First-principles data

Mg2Zn2SeTe3 in P-4m2, #115 | PET-OMat-S (machine-learned potential) | lowest optical phonon at the zone centre (negative if imaginary): 42.73 cm⁻¹